Q: What does r2SCAN give for monoclinic Y6RhP2S3 [C2/m]?
A: The C44 is 78.4 GPa, the C55 is 45.3 GPa, the C66 is 45.9 GPa, the C15 is 15.4 GPa, the C25 is -7.6 GPa and the C35 is -2.0 GPa.

Q: What does r2SCAN give for zircon-type ScVO4 [I41/amd]?
A: The shear modulus is 47 GPa and the Young's modulus (Y) is 129 GPa.

Task: estimate the r2SCAN+D3 result for cubic Laves phase lanthanum dialuminide [Fd-3m].
Answer: modulus of elasticity in shear (isotropic) 50.2 GPa, Young's modulus (isotropic average) 122 GPa, polycrystalline Poisson's ratio ν 0.219, elastic stiffness constant C11 152 GPa, elastic stiffness constant C12 32.7 GPa and elastic stiffness constant C13 32.7 GPa
In the lab, LaAl2 (Fd-3m) shows a C11 of 144 GPa.

Task: estimate the r2SCAN result for rhombohedral BaCa6O(PO4)4 [R-3m].
Answer: basal-plane hole effective mass 9.8 m_0

Q: What does r2SCAN+rVV10 give for monoclinic Sn3AsTe2 [C2/c]?
A: The occupation n_5s per Sn atom is 1.8, the band center ε_5s − EF of occupied Sn states is -6.33 eV, the occupation n_5p per Sn atom is 2.0, the occupation n_4s per As atom is 1.7, the band center ε_4s − EF of occupied As states is -10.67 eV and the occupation n_4p per As atom is 3.6.

Task: estimate the r2SCAN result for Li3Mg2PaSe6 [C2/m].
Answer: calculated band-gap energy 1.80 eV

Task: estimate the r2SCAN and HSE06 result for cubic ZnNiCr4S8 [F-43m].
Answer: strongest infrared line wavenumber 315 1/cm, intensity of the strongest IR band 2236 km/mol, combined IR intensity of all vibrational modes 4177 km/mol and highest LO frequency of the IR-active modes 388 1/cm

Task: estimate the r2SCAN+rVV10 result for monoclinic Cs2NpBr4Cl2 [C2/m].
Answer: effective mass of holes in the a direction 22 m_0 and effective mass of holes in the b direction 46 m_0